DFT results

LiSi (lithium monosilicide) in Cmcm, no. 63 by r²SCAN => volume of the unit cell 139.5 Å³, number of atoms in the cell 8
W₃Mo₃Re₂Si₁₆ in Pmmm, no. 47 by r²SCAN => volume of the unit cell 318.7 Å³, number of formula units Z 1
wurtzite Si₀.₅Ge₀.₅ in P6₃mc, no. 186 by r²SCAN => volume of the unit cell (4 atoms) 85.13 Å³
SrCaNCl in R-3m, no. 166 by r²SCAN+rVV10 => volume of the unit cell (hexagonal axes) 494.6 Å³, number of atoms in the cell 24, volume per atom 20.61 Å³
Hf₂Ti₂Se₇Te in Pm, no. 6 by rVV10 => volume of the unit cell 299.0 Å³, number of formula units Z 1
CaSn3Te4 in Pm-3m by PET-MAD-S 1.6 (machine-learned potential) => volume of the unit cell 259.6 Å³, number of formula units Z 1
PbGeSi₂O₈ in Immm, no. 71 by PBEsol => volume of the unit cell 233.5 Å³, number of formula units Z 2
Sc₃Hf₃Hg₂PbB₈N in P31m, no. 157 by r²SCAN => volume of the unit cell 722.0 Å³, number of atoms in the cell 54
half-Heusler ScAuSn by r²SCAN => volume of the unit cell (12 atoms) 269.9 Å³
LuAgMgCl₆ in P312, no. 149 by r²SCAN+rVV10 => volume of the unit cell (Z = 1) 219.9 Å³
CdZn5Te6 in P3m1 by LDA => volume of the unit cell 334.7 Å³, number of atoms in the cell 12
Ni6GaAl3 in P21/m by r²SCAN => volume of the unit cell 229.2 Å³, number of formula units Z 2
CdSn₂I₃Br₃ in Cm, no. 8 by rVV10 => volume of the unit cell 653.7 Å³, number of atoms in the cell 18
W₂C (ditungsten carbide) in Pbcn, no. 60 by PW91 => volume of the unit cell (Z = 4) 151.9 Å³
H2O in Cmc21 by r²SCAN => volume of the unit cell 241.9 Å³, number of atoms in the cell 24
molybdite (molybdenum trioxide) by r²SCAN+D4 => volume of the unit cell (16 atoms) 201.1 Å³
MgMoO₄ (magnesium molybdate) in I4₁/a, no. 88 by HSE06 => volume of the unit cell (Z = 4) 263.6 Å³, volume per atom 10.98 Å³
NiPS₄ in C2/m, no. 12 by optB88-vdW (remark: doubtful) => volume of the unit cell (24 atoms) 465.2 Å³, volume per atom 19.38 Å³
Ag₂LiGaF₆ in Fm-3m, no. 225 by PBEsol => volume of the unit cell (40 atoms) 463.4 Å³
Ti₂SnP in P6₃/mmc, no. 194 by SCAN => volume of the unit cell (Z = 2) 142.6 Å³
CoPt₂Cu in I4/mmm, no. 139 by r²SCAN => volume of the unit cell (Z = 2) 107.7 Å³
K2ZnP2O7 in P42/mnm by r²SCAN => volume of the unit cell (48 atoms) 699.4 Å³
A-type neodymium oxide by r²SCAN+rVV10 => volume of the unit cell (5 atoms) 76.55 Å³
Y5N3O3 in Pmm2 by PBEsol => volume of the unit cell 216.3 Å³, number of formula units Z 1
CaBe5N4 in I-4 by r²SCAN => volume of the unit cell 153.4 Å³, number of atoms in the cell 20, volume per atom 7.670 Å³
Cd3CuSn2O8 in Pm by SevenNet-l3i5 (machine-learned potential) => volume of the unit cell (Z = 1) 181.3 Å³
CaYGa₄ in P6/mmm, no. 191 by r²SCAN => volume of the unit cell 131.2 Å³, number of atoms in the cell 6
Ag₄PbGeSe₂Te₄ in Cm, no. 8 by r²SCAN => volume of the unit cell 700.6 Å³, number of formula units Z 2, volume per atom 29.19 Å³
sulvanite-type copper tantalum sulfide by HSE06 => volume of the unit cell 173.7 Å³, number of formula units Z 1, volume per atom 21.71 Å³
TiNiCu2 in P4/nmm by EAM (force field) (remark: doubtful: it relaxed to a cell whose proportions differ from the given one's by over 8%) => volume of the unit cell (Z = 2) 106.5 Å³, volume per atom 13.32 Å³
La₂PdNiPb₂ in P-6m2, no. 187 by AM05 => volume of the unit cell (Z = 1) 143.7 Å³
NiAgCu₂ in R3m, no. 160 by PBE => volume of the unit cell (hexagonal axes) 159.0 Å³, number of formula units Z 3